Formula & Space group & Functional & Result \\
\hline
3R-ZrCl2 & R3m & vdW-DF2 & cell volume (hexagonal axes) 210.8 Å³; number of atoms in the cell 9 \\
VNbC2 & Fd-3m & DFT-PBE & unit-cell volume 650.4 Å³; number of formula units Z 16; volume per atom 10.16 Å³ \\
Ag2PbTe3 & Imm2, #44 & DFT (LDA) & cell volume 391.0 Å³; number of atoms in the cell 12 \\
Li5NCl2 & R-3m, #166 & MACE-MPA-0 (machine-learned potential) & unit cell volume (hexagonal axes) 325.4 Å³; number of atoms in the cell 24 \\
MgNb2Ru3 & P4/mmm, #123 & HISS & unit cell volume (6 atoms) 92.42 Å³; volume per atom 15.40 Å³ \\
BiSnCl5 & P2_1/c, #14 & r2SCAN+rVV10 & cell volume (Z = 4) 741.4 Å³; volume per atom 26.48 Å³ \\
ZrO2 & P4_2/nmc, #137 & DFT-PBEsol & unit cell volume (Z = 2) 66.54 Å³ \\
As4S3 & R-3m & r2SCAN+D4 & unit cell volume (hexagonal axes) 456.8 Å³; number of atoms in the cell 21; volume per atom 21.75 Å³ \\